Calculated properties

We ran WC on Ba3GeS3O2 in No. 35 (remark: doubtful: it includes the strain energy of another functional's geometry) and found that its energy of mixing ΔE_mix (reference states: Ba3GeO5 and Ba3GeS5, both in space group P-43m) is 8.214 meV/atom.